{"compound": "CuFeSe2", "space_group": "P-42m", "method": "vdW-DF2", "remark": "in its own antiferromagnetic order", "net magnetic moment [μB per formula unit]": 0.00}
{"compound": "Ca2CeO2F4", "space_group": "P-3m1", "method": "r2SCAN+rVV10", "net moment [μB/formula unit]": 0.00}
{"compound": "Mo3Au2N2", "space_group": "P-3m1", "method": "r2SCAN", "total magnetic moment per formula unit [μB]": 0.00}
{"compound": "Co3Ir2Si5", "space_group": "P4/mmm", "method": "LDA+SOC", "remark": "another spin order may be lower", "magnetic moment per formula unit [μB]": 0.54}
{"compound": "La3Os2O10", "space_group": "C2/m", "method": "PBE", "magnetic moment [μB per formula unit]": 0.00}
{"compound": "Ni5Se8", "space_group": "F-43m", "method": "r2SCAN", "total spin moment [μB/formula unit]": 0.00}
{"compound": "Ti2Pd9Sb", "space_group": "P4/mmm", "method": "r2SCAN", "total spin moment [μB per formula unit]": 0.00}
{"compound": "RbAgCuF6", "space_group": "C2", "method": "r2SCAN", "magnetic moment [μB per formula unit]": 0.00}
{"compound": "BiCuIrO6", "space_group": "Pc", "method": "r2SCAN+U", "total magnetic moment [μB per formula unit]": 0.00}
{"compound": "CoSn3Se8", "space_group": "P-3m1", "method": "r2SCAN+rVV10", "magnetic moment [μB per formula unit]": 0.00}
{"compound": "Ti2Nb", "space_group": "P-3m1", "method": "r2SCAN+rVV10", "net magnetic moment [μB per formula unit]": 0.00}
{"compound": "Al2V2O7", "space_group": "C2/c", "method": "r2SCAN+U", "remark": "the magnetic order is undecided", "net magnetic moment [μB per formula unit]": 2.00}
{"compound": "Ca3N2", "space_group": "C2/m", "method": "r2SCAN", "magnetic moment [μB per formula unit]": 0.00}
{"compound": "La2Cr4SiGe3C2", "space_group": "I4mm", "method": "PBEsol", "remark": "another spin order may be lower", "total spin moment per formula unit [μB]": 1.71}
{"compound": "Mg2CuAs2O8", "space_group": "P-1", "method": "PBEsol", "remark": "other calculations of this phase find no net moment", "magnetic moment [μB per formula unit]": 1.00}
{"compound": "Zr6C2ON2", "space_group": "C2/m", "method": "r2SCAN", "total spin moment [μB/formula unit]": 0.00}
{"compound": "EuFeTeO6", "space_group": "P-31c", "method": "r2SCAN+U", "total spin moment [μB/formula unit]": 11.00}
{"compound": "Heusler Co2FeIn", "space_group": "Fm-3m", "method": "LDA", "net magnetic moment per f.u. [μ_B]": 5.00}
{"compound": "NpB2O6", "space_group": "C2", "method": "r2SCAN+rVV10", "remark": "the magnetic order is undecided", "total magnetic moment per formula unit [μB]": 0.00}
{"compound": "CsAlCl4", "space_group": "I41/a", "method": "r2SCAN+rVV10", "magnetic moment [μB/formula unit]": 0.00}
{"compound": "MnCrS2", "space_group": "R3m", "method": "r2SCAN", "remark": "the magnetic order is undecided", "magnetic moment [μB/formula unit]": 1.50}
{"compound": "Ca3LaMnBi5", "space_group": "Pmm2", "method": "r2SCAN", "magnetic moment [μB/formula unit]": 0.21}
{"compound": "MnZrO3", "space_group": "R3c", "method": "HSE06", "total magnetic moment per formula unit [μB]": 0.00}
{"compound": "MnRhAl2", "space_group": "P4/mmm", "method": "r2SCAN", "total spin moment per formula unit [μB]": 2.58}
{"compound": "Hf2MoFe5B2", "space_group": "P4/mbm", "method": "r2SCAN", "magnetic moment per formula unit [μB]": 0.00}
{"compound": "cubic BP", "method": "r2SCAN", "magnetic moment per formula unit [μB]": 0.00}
{"compound": "HoY3", "space_group": "P6_3/mmc", "method": "r2SCAN", "remark": "4f moments left out", "net moment per formula unit [μB]": 2.66}
{"compound": "RbGeBrF3", "space_group": "Cm", "method": "r2SCAN", "net magnetic moment [μB/formula unit]": 0.00}
{"compound": "Rh4Ga", "space_group": "I4/m", "method": "PBE", "total magnetic moment [μB/formula unit]": 0.00}
{"compound": "Rb2LiFeF6", "space_group": "P-3m1", "method": "HSEsol", "remark": "other calculations of this phase find no net moment", "net magnetic moment [μB per formula unit]": 5.0}
{"compound": "TiCuAl", "space_group": "P63/mmc", "method": "r2SCAN", "total magnetic moment [μB per formula unit]": 0.00}
{"compound": "Sc3Te2S2", "space_group": "C2/m", "method": "r2SCAN", "magnetic moment [μB per formula unit]": 0.00}